First-principles data

## PtS<sub>2</sub> [R-3m], As at the S position (As<sub>S</sub>)
r2SCAN+rVV10 with HSE06 band edges results
N<sub>unpaired</sub> (q = +1): 0.00
N<sub>unpaired</sub> (q = 0): 1
N<sub>unpaired</sub> (q = -1): 0.00

## chalcopyrite CuAlS<sub>2</sub> [I-42d], Mg at the Al position (Mg<sub>Al</sub>)
r2SCAN with HSE06 band edges results
N<sub>unpaired</sub> (q = 0): 1
N<sub>unpaired</sub> (q = -1): 0.00

## TiGeO<sub>4</sub> [P2<sub>1</sub>/c], Ge-site vacancy (V<sub>Ge</sub>)
r2SCAN with HSE06 band edges results
remark: further charges may be stable
N<sub>unpaired</sub> (q = +1): 1
N<sub>unpaired</sub> (q = -4): 0.00

## BaMgAsF [P4/nmm], C at the As position (C<sub>As</sub>)
r2SCAN with HSE06 band edges results
N<sub>unpaired</sub> (q = 0): 1
N<sub>unpaired</sub> (q = -1): 0.00

## cuprite (Cu<sub>2</sub>O), O self-interstitial (O<sub>i</sub>)
r2SCAN with HSE06 band edges results
remark: further charges may be stable
N<sub>unpaired</sub> (q = -1): 1

## Sc<sub>2</sub>WO<sub>6</sub> [P4<sub>2</sub>/mnm], O-site vacancy (V<sub>O</sub>), 4f position, fractional coordinates 0.29, 0.29, 0
r2SCAN with HSE06 band edges results
remark: further charges may be stable
N<sub>unpaired</sub> (q = +2): 0.00
N<sub>unpaired</sub> (q = +1): 1

## KTaS<sub>5</sub> [P2<sub>1</sub>/c], As at the S position (As<sub>S</sub>), site multiplicity 4, Wyckoff letter e, coordinates 0.45 0.08 0.05
r2SCAN with HSE06 band edges results
N<sub>unpaired</sub> (q = +1): 0.00
N<sub>unpaired</sub> (q = 0): 1
N<sub>unpaired</sub> (q = -1): 0.00

## LiCuO [I4/mmm], Mg on Li's site
r2SCAN with HSE06 band edges results
N<sub>unpaired</sub> (q = +1): 0.00
N<sub>unpaired</sub> (q = 0): 1